Q: What does r²SCAN+rVV10 give for monoclinic potassium hexachlorostannate?
A: The m$_{h}$* (8° from c*) is 2.3 m0, the hole effective mass at 8 degrees from the crystallographic a direction is 4.2 m0 and the hole eff. mass (b direction) is 4.3 m0.

Task: estimate the r²SCAN+rVV10 result for C$_{15}$H$_{16}$N$_{2}$O$_{4}$ (#2).
Answer: hole effective mass along the a axis 2.1 m0 and hole effective mass at 9° from the c axis 37 m0

Q: What does r²SCAN+rVV10 give for Ca3SbTe (Cmce)?
A: The hole eff. mass (b direction) is 0.66 m0, the hole effective mass along the a axis is 0.91 m0 and the hole effective mass along c is 1.2 m0.

Task: estimate the r²SCAN+U result for tetragonal strontium nickel molybdate.
Answer: basal-plane hole effective mass 1.9 m0

Task: estimate the r²SCAN+rVV10 result for Ca$_{3}$AsP (#15).
Answer: hole mass m$_{h}$ at 18 degrees from [101] 0.55 m0, hole mass m$_{h}$ at 18 degrees from [10$\bar{1}$] 1.5 m0 and hole eff. mass (b direction) 2.0 m0

Task: estimate the r2SCAN result for RuMo2Se4 (P-1).
Answer: hole mass m$_{h}$ at 7 degrees from [10$\bar{1}$] 0.57 m0, hole mass m$_{h}$ at 8 degrees from [1$\bar{1}$1] 1.1 m0 and hole mass m$_{h}$ at 13 degrees from [111] 3.4 m0

Q: What does r²SCAN+rVV10 give for C$_{5}$H$_{6}$N$_{6}$ (#13)?
A: The hole eff. mass (b direction) is 6.2 m0, the m* of holes at 8° from the normal to (100) is 11 m0 and the hole effective mass at 8° from the c axis is 24 m0.

Q: What does r2SCAN give for TiLaCsO$_{4}$ (#11)?
A: The hole eff. mass (b direction) is 7.9 m0 and the hole effective mass at 4 degrees from the crystallographic a direction is 16 m0.